## Pd8SnGe2 (space group C2/m)
r²SCAN results
states at Fermi level with spin-orbit coupling: 0.38 per eV per atom